Compound; Space group; Functional; Result
Zr5Hg3; P4/mmm; r2SCAN; "unscreened Drude plasma energy 3.81 eV; lowest bare plasma energy over all polarisations 2.68 eV; energy of the lowest plasmon mode 13.58 eV; solar absorptance of an opaque sample 42 %; luminous transmittance of a 10 nm thick film 24 %; width of the hyperbolic frequency range 0.00 eV"
Cu4Sr2GeSi3; P-4m2, #115; r2SCAN; "unscreened Drude plasma energy 5.77 eV; lowest bare plasma energy over all polarisations 4.69 eV; energy of the lowest plasmon mode 14.12 eV; plasmonic figure of merit −ε′/ε″ at 633 nm 0.97; solar absorptance of an opaque sample 36 %; luminous transmittance of a 10 nm thick film 48 %"
Zn15Cu; P-6m2, #187; r2SCAN; "unscreened Drude plasma energy 7.44 eV; lowest bare plasma energy over all polarisations 7.03 eV; energy of the lowest plasmon mode 12.64 eV; plasmonic figure of merit −ε′/ε″ at 633 nm 0.35; solar absorptance of an opaque sample 24 %; luminous transmittance of a 10 nm thick film 6 %"
Co2MnSn; Fm-3m; r2SCAN; "unscreened Drude plasma energy 5.23 eV; energy of the lowest plasmon mode 14.90 eV; solar absorptance of an opaque sample 49 %; luminous transmittance of a 10 nm thick film 22 %; mean interband ε″ (800–2500 nm) 7.2"
Ga4Zn4Sc3; Immm, #71; r2SCAN; "unscreened Drude plasma energy 4.61 eV; lowest bare plasma energy over all polarisations 3.92 eV; energy of the lowest plasmon mode 14.41 eV; solar absorptance of an opaque sample 42 %; luminous transmittance of a 10 nm thick film 23 %; width of the hyperbolic frequency range 0.00 eV"
AlNb6Sb; Pm-3, #200; r2SCAN; "unscreened Drude plasma energy 3.21 eV; energy of the lowest plasmon mode 19.21 eV; solar absorptance of an opaque sample 39 %; luminous transmittance of a 10 nm thick film 18 %; mean interband ε″ (800–2500 nm) 51"
Y2Ni7Zn3; P2/m; r2SCAN; "unscreened Drude plasma energy 3.32 eV; lowest bare plasma energy over all polarisations 3.06 eV; energy of the lowest plasmon mode 13.18 eV; plasmonic figure of merit −ε′/ε″ at 633 nm 0.32; solar absorptance of an opaque sample 35 %; luminous transmittance of a 10 nm thick film 24 %"
ScZr9Al2; P4/mmm; r2SCAN; "unscreened Drude plasma energy 2.73 eV; lowest bare plasma energy over all polarisations 2.27 eV; energy of the lowest plasmon mode 15.95 eV; plasmonic figure of merit −ε′/ε″ at 633 nm 0.23; solar absorptance of an opaque sample 37 %; luminous transmittance of a 10 nm thick film 22 %"